Computed values

Ti2ZnC [P63/mmc] | r²SCAN | electron phonon coupling lambda: 0.43 | three lowest branches share of lambda: 46 % | superconducting temperature: 0.42 K | superconducting temperature anisotropic: 1.3 K | superconducting temperature by McMillan's formula: 0.58 K | superconducting temperature by Allen and Dynes formula: 0.59 K
La6Ir2In [C2/m] | r²SCAN | field gradient Vzz (In): -2.22 ×10²¹ V/m² | field gradient's asymmetry (In): 0.31 | quadrupole coupling size (In): 41.4 MHz | highest NQR line (In): 6.84 MHz